{"compound": "orthorhombic Cs3Na2SnP3", "space_group": "Cmce", "method": "r2SCAN+rVV10", "root-mean-square displacement of cesium atoms along a at 298 K [angstrom]": 0.165, "rms displacement of Cs along the b axis at 298 K [angstrom]": 0.156, "root-mean-square displacement of cesium along the c axis at 298 K [angstrom]": 0.143, "root-mean-square displacement of sodium atoms along a at 298 K [angstrom]": 0.130, "rms displacement of Na along the b axis at 298 K [angstrom]": 0.133, "root-mean-square displacement of sodium along the c axis at 298 K [angstrom]": 0.151}
{"compound": "tetragonal Sc2RuMg2", "space_group": "I4/mmm", "method": "PET-OMat-S (machine-learned potential)", "wavenumber of the lowest-lying optical phonon at the Brillouin zone centre (negative if imaginary) [cm⁻¹]": 116.1}
{"compound": "Nb12InSi4C6Bi", "space_group": "P-6", "method": "r²SCAN", "E_form [eV atom⁻¹]": -0.5}
{"compound": "Tm on CdS(000-1)", "method": "r²SCAN", "interfacial energy per unit area (γ_int) [J/m^2]": -4.40}
{"compound": "HfNb2N", "space_group": "P4/nmm", "system": "+1% biaxial strain in the (001) plane", "method": "r²SCAN", "wavenumber of the lowest-lying optical phonon at the Brillouin zone centre (negative if imaginary) [cm⁻¹]": 73.19}
{"compound": "tetragonal Ba2AuZn4Ge3", "space_group": "P-4m2", "method": "r²SCAN", "EFG tensor eigenvalue V_zz for Ba [×10²¹ V/m²]": -2.53, "η_Q(Ba)": 0.95, "Ba quadrupolar coupling constant C_Q (absolute value) [MHz]": 14.5, "position of the highest-frequency peak in the barium NQR spectrum [MHz]": 8.24}
{"compound": "orthorhombic ordered Ga0.2In0.8P0.4As0.6", "space_group": "Imm2", "system": "+3% biaxial strain in the (001) plane", "method": "HSE06", "computed min. direct gap [eV]": 0.544, "strain energy E_s [meV atom⁻¹]": 13.05, "average in-plane stress (σ_xx + σ_yy)/2 (tensile > 0) [GPa]": 2.580}
{"compound": "cubic Cd2ScZn", "space_group": "F-43m", "method": "PBEsol", "elastic Debye temperature θ_D [K]": 258.3}